Cu1 Sm1 Sn1 (P6_3mc), electrons by r2SCAN+SOC (remark: The undoped crystal's own electrons and holes change the coefficient by 10 μV/K or more up to 10²¹ per cm³ at 300 K, up to 10²¹ at 600 K and up to 10²¹ at 900 K, and the second set's often at heavier doping and lower temperature too. Those values hang on the overlap, and on giving electrons and holes the same relaxation time. r2SCAN can close a real gap. In the DFT code and without spin-orbit coupling, HSE06 gives these bands no gap) -> peak thermoelectric power factor per relaxation time at 300 K 3.4 ×10¹⁰ W/(m K² s), peak thermoelectric power factor per relaxation time at 600 K 11 ×10¹⁰ W/(m K² s), peak thermoelectric power factor per relaxation time at 900 K 18 ×10¹⁰ W/(m K² s)